Computed values

rhombohedral AlCoY₂O₆ [#148] was studied in PET-OMAD, quasi-harmonic to first order, on a structure that the potential relaxed and DFT didn't, where its average linear thermal expansion coefficient at 300 K (machine-learning potential) equals 11.6 10⁻⁶/K, its thermodynamic Grüneisen parameter at 300 K computed with a machine-learned interatomic potential equals 2.22, its αV KT (300 K, ML potential) equals 6.89 MPa/K, its lattice thermal expansion coefficient (1/a)(da/dT) at 300 K with an ML potential equals 1.2 10⁻⁶/K, its linear thermal expansion coefficient along the b axis at 300 K from a machine-learned potential equals 1.2 10⁻⁶/K and its coefficient of linear thermal expansion parallel to c at 300 K (machine learning force field) equals 32.6 10⁻⁶/K. KSnBr3 [R3c] was studied in DFT (r2SCAN), where its high-frequency dielectric constant equals 4.12. Within GLLB-SC, ZrGeO4 [P-4m2] (at 6 GPa) (remark: doubtful) is found to have a hole effective mass (harmonic mean over directions) of 2.093 m0. Within PET-OMAD-S (machine-learned potential), cubic Pb₃Ca [#221] is found to have a Debye temperature from elastic constants of 137.5 K.